Calculated properties

When PdNi5Co8Fe2 (Cm, no. 8) is calculated with PBEsol, the electronic density of states near the Fermi level (within about 0.4 eV) is 1.108 states/eV per atom, the spin polarisation in the vicinity of the Fermi level is -59.92 %, the highest spin magnetic moment among all atomic sites is 2.521 μ_B and the enthalpy of mixing ΔH_mix from the Pm end members FeCo4Pd3 and FeCo4Ni3 is 5.529 meV/atom.
We ran r2SCAN+rVV10 on Bi2GaCs3 (Ibam, no. 72) and found that its hull distance is 38 meV/atom, its energy of cohesion is 2.22 eV atom⁻¹, its theoretical density is 5.32 g cm⁻³ and its formation energy with SOC is -0.477 eV atom⁻¹.
Measurements on Pd3Hf (P63/mmc) find a = 5.593, c = 9.193 Å (D0_24). We ran r2SCAN0 on D024 Pd3Hf (P6_3/mmc, no. 194) and found that its lattice parameter a is 5.594 angstrom and its c is 9.195 angstrom.
We ran r2SCAN on Al3Pd12Nb (P4/mmm, no. 123) and found that its Re εr at 633 nm wavelength is -3.3 and its imaginary part of the relative permittivity at 633 nm is 37.